First-principles data

| formula | space group | functional | result |
|---|---|---|---|
| La$_{4}$RuAu | C2/c | PET-OMAD-S (machine-learned potential) | cell volume 674.4 Å³; number of atoms in the cell 24 |
| La$_{2}$AgTl | P4/mmm | DFT (r2SCAN) | volume of the conventional unit cell 118.2 Å³; number of atoms in the cell 4 |
| KIrTe$_{2}$ | P6$_{3}$/mmc | DFT (PBEsol) | unit cell volume 221.3 Å³; number of formula units Z 2 |
| TaAu | P4/nmm | MS-B86bl | unit cell volume 69.20 Å³; number of atoms in the cell 4; volume per atom 17.30 Å³ |
| InGaSeTe | P-6m2 | optB88-vdW | volume of the conventional unit cell (8 atoms) 251.6 Å³ |
| V2PdCu | P4/mmm | SG4 | unit cell volume (4 atoms) 51.93 Å³ |
| Fe$_{2}$CoMn | R3m | CHGNet 0.3.0 (machine-learned potential) | cell volume V (hexagonal axes) 127.9 Å³; number of formula units Z 3; volume per atom 10.66 Å³ |
| BaPbTi$_{2}$O$_{6}$ | Pmm2 | AM05+U | volume of the conventional unit cell (10 atoms) 127.2 Å³ |
| TiW | Fd-3m | DFT (PBEsol) | cell volume V 250.7 Å³; number of atoms in the cell 16 |
| K9Ga25As20 | P-43m | r2SCAN+rVV10 | volume of the conventional unit cell 1240 Å³; number of atoms in the cell 54 |
| Ba$_{2}$AuAs | Fm-3m | HISS+SOC | unit cell volume (Z = 4) 509.3 Å³; volume per atom 31.83 Å³ |
| CaMn$_{3}$Te$_{4}$ | Fdd2 | r2SCAN+rVV10 | unit cell volume (64 atoms) 1683 Å³ |
| LiNbO2 | P63/mmc | WC | volume of the conventional unit cell 76.24 Å³; number of formula units Z 2 |
| Y$_{2}$RuZn$_{4}$ | P4/nmm | DFT (r2SCAN) | conventional cell volume (Z = 2) 252.1 Å³ |
| ScPt$_{7}$ | Fm-3m | DFT (PBEsol) | cell volume V (32 atoms) 488.1 Å³; volume per atom 15.25 Å³ |
| TiMnRhSn | F-43m | r2SCAN+rVV10 | cell volume V 233.1 Å³; number of formula units Z 4; volume per atom 14.57 Å³ |
| zinc metastannate (ZnSnO$_{3}$) | C2/m | SevenNet-l3i5 (machine-learned potential) | unit cell volume 285.7 Å³; number of formula units Z 4 |
| CuNiF$_{6}$ | R-3 | DFT (PBE) | cell volume V (hexagonal axes, Z = 3) 283.0 Å³ |
| LiBeAs | P4/nmm | DFT (r2SCAN) | unit-cell volume 86.52 Å³; number of formula units Z 2 |
| KCs4CuO2Se | P4/mmm | MACE-MPA-0 (machine-learned potential) | unit cell volume 316.8 Å³; number of formula units Z 1 |
| HfVSe$_{2}$Te$_{2}$ | Cm | HSE06+D3(BJ) | conventional cell volume 286.6 Å³; number of atoms in the cell 12; volume per atom 23.88 Å³ |
| IBrCl$_{2}$ | P-1 | HSE06+D3 | unit cell volume (8 atoms) 282.5 Å³ |
| AlCr$_{12}$Rh$_{7}$O$_{48}$ | R3 | r2SCAN+U | conventional cell volume (hexagonal axes, Z = 3) 2946 Å³ |
| Se$_{5}$S$_{3}$ | P1 | HSE06+D3 | unit-cell volume (Z = 1) 243.2 Å³; volume per atom 30.40 Å³ |
| K$_{3}$Ga$_{3}$Sn$_{12}$Ge$_{8}$ | Pm-3n | DFT (r2SCAN) | unit cell volume 1539 Å³; number of formula units Z 2 |
| Ru$_{5}$Co$_{2}$MnNi$_{2}$ | P4/mmm | DFT (PBEsol) | volume of the conventional unit cell (Z = 1) 121.2 Å³ |
| TaWGe | P3m1 | DFT (r2SCAN) | volume of the conventional unit cell 51.87 Å³; number of formula units Z 1; volume per atom 17.29 Å³ |
| CTe2 | Pbcn | PET-MAD-S 1.6+D3(BJ) (machine-learned potential) | volume of the conventional unit cell 398.7 Å³; number of atoms in the cell 12 |
| MgZnGe$_{2}$As$_{4}$ | I-4 | hybrid DFT (HSE06) | cell volume V 380.0 Å³; number of formula units Z 2 |
| Cs$_{4}$CrPtF$_{12}$ | R-3m | DFT (PBE) | unit cell volume (hexagonal axes, Z = 3) 1180 Å³ |
| AgCuCo2F6 | P21/m | PBE+U | unit-cell volume (20 atoms) 253.4 Å³ |
| TlNiNpSe$_{3}$ | P2$_{1}$/m | r2SCAN+rVV10 | cell volume V (Z = 2) 326.5 Å³ |